Simulation summary

triclinic Ba2SnMo2N4 (P-1) by r²SCAN => magnetic moment per formula unit 0.00 μB
cubic NiCu (Pm-3m) by rSCAN (remark: doubtful) => magnetic moment per formula unit 0.26 μB
trigonal SrCu2GeSe2S2 (P3_121) by r²SCAN => magnetic moment per formula unit 0.00 μB
tetragonal MgSi3P2 (I-4m2) by r²SCAN => magnetic moment per formula unit 0.00 μB